{"compound": "Rb2NaNbOF5", "space_group": "I4mm", "method": "r2SCAN meta-GGA", "Nb–O nearest-neighbor distance [Å]": 1.78, "Nb–F nearest-neighbor distance [Å]": 2.07, "Na–F nearest-neighbor distance [Å]": 2.28, "Rb–F nearest-neighbor distance [Å]": 2.98}